orthorhombic AgBF₄ (Cmcm); SevenNet-0+D3(BJ) (machine-learned potential); unit-cell volume (24 atoms): 329.3 Å³
monoclinic BaSrIn₄O₈ (Pm); HSE06; cell volume: 212.7 Å³; number of formula units Z: 1
monoclinic Tl₂CeScTe₄ (P2/m); r2SCAN+rVV10; cell volume: 271.4 Å³; number of formula units Z: 1; volume per atom: 33.92 Å³
PSe2 (P21); r2SCAN+rVV10; cell volume (24 atoms): 604.3 Å³; volume per atom: 25.18 Å³
MnClF2 (P4/mmm); r2SCAN; unit cell volume: 68.88 Å³; number of atoms in the cell: 4
tetragonal SiC₃ (P4̄m2); PBE; unit cell volume: 32.30 Å³; number of formula units Z: 1
monoclinic Sr₃SnSe₂S₂ (Cm); r2SCAN; volume of the conventional unit cell (Z = 2): 468.3 Å³
Sr2BiSbO6 (R-3); MACE-MPA-0 (machine-learned potential); conventional cell volume (hexagonal axes): 459.3 Å³; number of formula units Z: 3; volume per atom: 15.31 Å³
monoclinic ZrGe (C2/c); r2SCAN; unit cell volume: 150.1 Å³; number of atoms in the cell: 8; volume per atom: 18.76 Å³
monoclinic CsZnInBr₂Cl₄ (C2); HSE06; cell volume: 611.1 Å³; number of atoms in the cell: 18; volume per atom: 33.95 Å³
CdCl2 (Pbcn); PBEsol; conventional cell volume: 286.3 Å³; number of formula units Z: 4
hexagonal NbCoB (P6̄2m); PBEsol; volume of the unit cell: 96.26 Å³; number of formula units Z: 3
cubic Mn₇Ni (Im3̄m); PET-OMat-S (machine-learned potential); unit-cell volume (Z = 2): 187.1 Å³; volume per atom: 11.70 Å³
orthorhombic Ta₂PtPd (Amm2); BEEF-vdW; volume of the unit cell (Z = 2): 135.0 Å³; volume per atom: 16.87 Å³
trigonal NbPb₄Se₂ (P3m1); PBEsol; cell volume V (Z = 1): 184.5 Å³
SiO2 (P6222); PBE+D3; cell volume V: 124.5 Å³; number of atoms in the cell: 9; volume per atom: 13.83 Å³
tetragonal RhNiZn₂ (I4/mmm); r2SCAN; unit cell volume (8 atoms): 99.91 Å³; volume per atom: 12.49 Å³
hexagonal MgMnW₃N₅ (P6₃mc); r2SCAN; unit cell volume: 199.4 Å³; number of atoms in the cell: 20
monoclinic V₄Se₃S₅ (Cm); LDA (remark: doubtful); unit cell volume: 411.5 Å³; number of formula units Z: 2; volume per atom: 17.15 Å³
MoAg4 (I4/mmm); EAM (force field); cell volume: 172.3 Å³; number of atoms in the cell: 10; volume per atom: 17.23 Å³
zinc-blende GaN; PBEsol; unit cell volume (Z = 4): 90.92 Å³
orthorhombic GaAl₂N₃ (C222); PET-OMat-S+D3(BJ) (machine-learned potential); unit-cell volume (24 atoms): 258.8 Å³; volume per atom: 10.78 Å³
double perovskite Ba₂NiMoO₆; MACE-MPA-0 (machine-learned potential); volume of the conventional unit cell (Z = 4): 549.3 Å³
tetragonal CrFe₅Ga₂ (I4/mmm); PET-OMat-S (machine-learned potential); unit cell volume: 182.8 Å³; number of formula units Z: 2